Simulation summary

r²SCAN predicts that Bi$_2$S$_3$O$_{12}$ (C2/c, #15) has a Bader volume averaged over Bi sites of 16.5 Å3, a Bader volume averaged over S sites of 3.5 Å3 and a Bader volume averaged over O sites of 15.1 Å3.
r²SCAN+rVV10 and r²SCAN predicts that In$_2$MgTe$_2$Se$_2$ (C2, #5) has an elastic stiffness constant C$_{46}$ of -0.3 GPa.
r²SCAN+rVV10 predicts that Sr3Ag4Sb4 (Immm) has a σ$_{abs}$/V for a small spherical nanoparticle in water at λ = 400–700 nm of 8.5 μm²/μm³ and a σ$_{abs}$/V for a small spherical nanoparticle in water at λ = 700–1350 nm of 3.5 μm²/μm³.
r²SCAN+rVV10 predicts that cubic ZnSe(110) on a rhombohedral CuCrO$_2$(01$\bar{1}$2) substrate has a work of separation per unit area of 0.579 J m⁻², a d$_{min}$ (film–substrate) of 2.07 angstrom and an interface dipole of 0.409 eV.
r²SCAN predicts that the gallium aluminum phosphide GaAlP$_2$ (P$\bar{4}$m2, #115) (for T = 600 K) has a κ$_L$,a of 25 W/m·K, a κ$_L$ along b of 25 W/m·K and a LTC along the c-axis of 19 W/m·K.
HSE gives half-Heusler IrHfSb (F$\bar{4}$3m, #216) a calculated band-gap energy of 1.69 eV.
HSE predicts that B19 VPt (Pmma) has a density of electronic states g(E) within roughly 0.4 eV on either side of the Fermi level of 0.769 states/eV per atom.
HSE predicts that the copper arsenide Cu$_4$As (I4/m, #87) (ε_[110] = -2.4%, uniaxial) has a calculated band-gap energy of 0.00 eV.
r²SCAN gives the terbium manganese germanide TbMn$_2$Ge$_2$ (I4/mmm, #139) a G-modulus of 53 GPa and a Young's modulus E of 132 GPa.
r²SCAN+rVV10 shifted to the HSE06 gap gives the mercury indium protactinium bromide HgIn$_2$PaBr$_6$ (C2, #5) an index of refraction along a at a wavelength of 589 nm of 0.37, a refractive index at 589 nm normal to the ab plane of 2.36 and an index of refraction for b-polarized light (589 nm) of 2.43.
r²SCAN with HSE06 band edges gives a Lu interstitial in Ga$_5$Lu$_3$O$_{12}$ garnet an unpaired-spin count for q = +3 of 0.00, an unpaired-spin count for q = +2 of 1 and an unpaired-spin count for q = +1 of 0.00.
r²SCAN predicts that the scandium hafnium nitride Sc$_4$HfN$_5$ (Immm, #71) has a bulk modulus K of 226 GPa.
r²SCAN+U gives fresnoite-type V$_3$Rb$_2$O$_8$ a m$_e$* (∥ ab) of 8.9 m_e and an electron effective mass along the c axis of 30 m_e.
r²SCAN+U gives the strontium iron iridium oxide Sr$_3$Fe$_2$IrO$_9$ (P$\bar{3}$m1, #164) an iron electric field gradient (V$_{zz}$) of 1.65 ×10²¹ V/m² and a η$_Q$(Fe) of 0.00.
r²SCAN + SOC predicts that the strontium iron nitride Sr$_3$FeN$_3$ (Cmcm, #63) has an orbital moment of Fe with magnetisation in the [0 −0.02 1] direction of -0.022 Bohr magnetons.
r²SCAN+rVV10 predicts that the yttrium manganese telluride Y$_2$MnTe$_4$ (Fd$\bar{3}$m, #227) has a ΔE$_{hull}$ of 28 meV per atom, a cohesive energy of 4.50 eV atom⁻¹, a volumetric mass density of 5.19 g/cm³ and an E$_{form}$ (SOC) of -1.329 eV atom⁻¹.